Ir1 Pt1 Si1 (110) (F-43m), 8.0 Å film by hybrid DFT (HSE06) → computed band gap 0.00 eV